DFT results

At the MACE-MPA-0 (machine-learned potential) level, In3SbS6 in P21/m shows a K_0 of 17 GPa.